According to DFT-HSE06, P on Sc's site in amorphous Sc2O3 (mean over sites) (remark: this method failed its lab check; a learned potential made the glass; only 3 of 6 sites gave a value) has an effective correlation energy U for charge state 0 of 2.55 eV.
According to DFT-HSE06, As_O in amorphous SiNO (atomic ratio Si:N:O = 40:40:20) (mean of the individual site values) (remark: this method failed its lab check in oxides; a learned potential made the glass) has an effective correlation energy U for charge state 0 of 0.69 eV.
At the DFT-HSE06 level, Ir on Ga's site in amorphous InGaZnO4 (mean over sites) (remark: this method failed its lab check; a learned potential made the glass) shows an effective correlation energy U for charge state +1 of 0.93 eV, an effective correlation energy U for charge state 0 of 1.20 eV and an effective correlation energy U for charge state -1 of -0.06 eV.
At the DFT-HSE06 level, Au_i in amorphous ZrO (atomic ratio Zr:O = 33.3:66.7) (mean of the individual site values) (remark: this method failed its lab check; a learned potential made the glass) shows an effective correlation energy U for charge state +2 of -0.56 eV, an effective correlation energy U for charge state +1 of 2.70 eV and an effective correlation energy U for charge state 0 of -0.87 eV.
At the DFT-HSE06 level, Cr_Al in amorphous AlSiO (atomic ratio Al:Si:O = 25:12.5:62.5) (mean of the individual site values) (remark: this method failed its lab check; a learned potential made the glass; HSE06 spreads holes too much in silica) shows an effective correlation energy U for charge state +1 of 1.39 eV and an effective correlation energy U for charge state 0 of 2.19 eV.